Calculations on LiVSeS2 [#8] with AM05 (remark: doubtful: it includes the strain energy of another functional's geometry) yield an excess enthalpy over a mechanical mixture of Cm LiVSe3 and Cm LiVS3 of -10.37 meV per atom.